Calculated properties

Sr3P2 [I-42d] by r²SCAN+rVV10 → vibrational entropy (50 K) 23.5 J/(mol K), vibrational entropy (100 K) 69.0 J/(mol K), vibrational entropy (200 K) 139.5 J/(mol K), vibrational entropy (298 K) 185.5 J/(mol K), vibrational entropy (600 K) 270.5 J/(mol K), vibrational entropy (1000 K) 333.5 J/(mol K)
RhLa₃Se₂ [#139] by PBEsol+DMFT → electronic heat capacity coefficient γ 10.998 mJ/(mol K²)
Ni₄Y₂GeP₃ [#99] by r2SCAN → energy above hull 20 meV/atom, cohesive energy 5.09 eV/atom, states at Fermi level 0.35 per eV per atom, unenhanced Sommerfeld coefficient 8.3 mJ/(mol K²), density 6.67 g/cm³
BaCu3Zn [P21/m] by r2SCAN → energy above hull 45 meV/atom, cohesive energy 3.10 eV/atom, states at Fermi level 0.49 per eV per atom, unenhanced Sommerfeld coefficient 5.70 mJ/(mol K²), density 6.08 g/cm³